Computed values

Task: estimate the DFT-r2SCAN result for rhombohedral N2 S3 Y4 [R-3m, rhombohedral].
Answer: volume of the unit cell (hexagonal axes) 548.6 Å³ and number of formula units Z 3